DFT results

r²SCAN predicts that Pt6Rh2Co (space group C2/m) has a density of electronic states at ε_F of 0.99 per eV per atom.
r²SCAN+U predicts that MgCr2O10P2 (space group P-1) has a hull distance of 76 meV/atom and a density ρ of 3.59 g/cc.
r²SCAN+U gives karrooite (Ti2MgO5) (space group Cmcm) (temperature: 300) a maximum directional κ_L at 300 K from the r2SCAN+U phonon Boltzmann transport equation of 11.63 W/(m·K), an average κ_L at 300 K without isotope scattering (r2SCAN+U, phonon BTE) of 10.81 W/(m·K), a four-phonon contribution to the total scattering rate of heat-carrying phonons at 300 K (BTE, r2SCAN+U) of 7.7 %, a Λ_50 (r2SCAN+U phonon BTE, 300 K) of 66.5 nm, a lattice thermal conductivity along the a axis at 300 K from the Boltzmann transport equation with r2SCAN+U of 11.63 W/(m·K) and a b-axis lattice thermal conductivity κ_l at T = 300 K from Boltzmann transport theory at the r²SCAN+U level of 10.08 W/(m·K).
r²SCAN+rVV10 predicts that Sr2OSe (space group P2_1/c) has an electric field gradient V_zz at O of -1.22 ×10²¹ V/m², an asymmetry parameter of the electric field gradient at O of 0.67, an O quadrupolar coupling constant C_Q (absolute value) of 0.758 MHz, an O NQR frequency ν_NQR (highest line) of 0.212 MHz, an electric field gradient V_zz at Se of 1.27 ×10²¹ V/m² and an asymmetry parameter of the electric field gradient at Se of 0.99.
r²SCAN+rVV10 shifted to the HSE06 gap predicts that AlGaInSb3 (space group Imm2) has a RI (long-wavelength limit) of 3.50, a high-frequency dielectric constant of 12.3, a RI at 589 nm of 4.43, a static electronic birefringence of 0.007, a refractive-index anisotropy at 589 nm of 0.460 and a photon energy at which the direct absorption coefficient reaches 1 μm⁻¹ of 1.07 eV.
HSE06 gives Ba3Lu2O5Te (space group P4/mmm) a theoretical direct gap E_g^dir of 3.00 eV.
r²SCAN gives BeAg2GeSe4 (space group I-4) a vibrational contribution to the free energy at 50 K of 31 meV/atom, a vibrational contribution to the free energy at 100 K of 25 meV/atom, a vibrational contribution to the free energy at 200 K of 1 meV/atom, a vibrational contribution to the free energy at 298 K of -33 meV/atom, a vibrational contribution to the free energy at 600 K of -180 meV/atom and a vibrational contribution to the free energy at 1000 K of -434 meV/atom.
vdW-DF3-opt2 predicts that In2AuPd (space group P4/mmm) (at 10 GPa) has a D(E) averaged from about 0.2 eV below to about 0.2 eV above E_F of 0.247 states/eV per atom and a mean Fermi speed of 11.10 10⁵ m/s.
r²SCAN+U gives Mo2O13P3 (space group Cc) a magnetic moment per atom of 0.06 μ_B/atom.
r²SCAN predicts that GaZnAu3 (space group P2_1/m) has a width of the hyperbolic frequency range of 0.00 eV and an average interband contribution to Im(ε) in the 800–2500 nm range of 56.
r²SCAN+rVV10 gives the (102) surface of Tb2AgZn (space group P4/mmm) a surface energy γ of 1.30 J m-2.
r²SCAN+rVV10 predicts that OsCs2Br6 (space group Fm-3m) has a magnetic moment per atom of 0.22 μ_B/atom.
HSE06 predicts that a F dopant on an O site in ilmenite-type VCuO3 (space group R-3) (remark: further charges may be stable) has an E(+/0) - E_VBM of 0.46 eV and an E_CBM - E(+/0) of 0.99 eV.
PBEsol predicts that tetragonal TiBaO3 (-1.2% uniaxial strain along [110]) has a theoretical lowest direct bandgap of 2.176 eV. When unstrained TiBaO3 (tetragonal, P4mm) is measured, the smallest direct gap is 3.13 eV (single crystal, 298 K, from k^2 extrapolation, optical absorption edge).
r²SCAN+U predicts that CaCoP2O7 (space group P-1) has an rms atomic displacement of calcium per Cartesian direction at 0 K of 0.053 Å, an rms atomic displacement of cobalt per Cartesian direction at 0 K of 0.043 Å, an rms atomic displacement of phosphorus per Cartesian direction at 0 K of 0.040 Å and an rms atomic displacement of oxygen per Cartesian direction at 0 K of 0.058 Å.
r²SCAN+rVV10 gives V2TaHg2S6 (space group P-1) a ΔE_f of -0.89 eV per atom.
r²SCAN+rVV10 with HSE06 band edges predicts that lead (111)/zinc metatitanate (0001), lattice match 3 (remark: this method failed a lab check: a barrier's change between two metals on one substrate) has an n-type SBH of 1.75 eV and a p-type SBH of 3.01 eV.
r²SCAN+rVV10 gives SnCaSe2F (space group P4/nmm) an ε_2^inter(3 eV) of 6.6 and an ε_2^inter(5 eV) of 7.3.
r²SCAN predicts that ZnCu5Pd6 (space group Cmmm) has a real dielectric function ε_1(633 nm) of -8.5 and a dielectric loss factor ε″ at 633 nm wavelength of 21.
r²SCAN gives SrHgSi (space group P63/mmc) (+1.6% uniaxial strain along [0001]) a lowest q = 0 optical phonon frequency ν_opt (minus sign if imaginary) of 49.97 cm⁻¹.
r²SCAN+rVV10 predicts that the trititanium aluminide (0001)/BiTi8O7 (010) interface has a separation work of 2.97 J m-2, a shortest nearest-neighbor distance across the interface of 2.20 Å and a contact potential difference of 0.929 eV.
r²SCAN+D3(BJ) gives BCl (space group P42/nmc) (at 1.5 GPa) a lowest q = 0 optical phonon frequency ν_opt (minus sign if imaginary) of 28.66 cm⁻¹.
r²SCAN predicts that ScGeSe (space group P4/nmm) has a Drude plasma frequency of 5.4 eV, a root mean square electron velocity on the Fermi surface of 0.83 ×10⁶ m/s, a N(E_F) for both spins of 0.32 per eV per atom, an Eliashberg coupling constant λ of 0.57, a transport EPC parameter of 0.65 and a phonon energy at which the cumulative transport electron-phonon coupling reaches half its total of 18 meV.
HSE06 predicts that monoclinic WO2 has a maximum magnitude of the atomic-sphere moment μ(W) of 0.42 μ_B.
r²SCAN+rVV10 predicts that Ba2LaSnSe5 (space group Cmc21) has a Fermi-level DOS projected onto Ba 5d orbitals (per eV per Ba atom) of 0.011, a Fermi-level DOS projected onto La 5d orbitals (per eV per La atom) of 0.025, a Fermi-level DOS projected onto La 4f orbitals (per eV per La atom) of 0.003, a Fermi-level DOS projected onto Sn 5s orbitals (per eV per Sn atom) of 0.18, a Fermi-level DOS projected onto Sn 5p orbitals (per eV per Sn atom) of 0.048 and a Fermi-level DOS projected onto Se 4p orbitals (per eV per Se atom) of 0.053.
r²SCAN+U+rVV10 predicts that VSnMnO6 (space group P2/c) has a volume of 10.5 Å³ per atom.
r²SCAN+U predicts that VBaO3 (space group C222_1) has a density-of-states mass of conduction electrons of 2.6 m_0, an electron effective density of states (Nc) at 300 K of 1e+20 cm^-3, an energy distance to the next-lowest conduction band with the same spin orientation of 0.00 eV, a separation between E_c↑ and E_c↓ of 0.39 eV, a hole effective mass m_p* of 3.2 m_0 and a hole DOS mass m_dh of 1.9 m_0.
PBEsol predicts that Al3Co2Fe7 (space group Immm) has a compression modulus of 196 GPa.
r²SCAN predicts that V2Ag2O7 (space group C2/c) has a hole mass along the b-axis of 1.4 m_0, a m_h* at 7° from [10−1] of 6.7 m_0 and a m_h* at 21° from [101] of 14 m_0.
PBEsol gives Mg2Hg3Se3Te2 (space group R3m) (-1.5% biaxial strain in the (0001) plane) a lowest q = 0 optical phonon frequency ν_opt (minus sign if imaginary) of 15.96 cm⁻¹.
r²SCAN gives KHgPS4 (space group I-4) an electron effective mass of 0.77 m_0.
r²SCAN+U predicts that BaHo2CuO5 (space group Pnma) has a total magnetic moment without the 4f contribution of 0.00 μB per formula unit.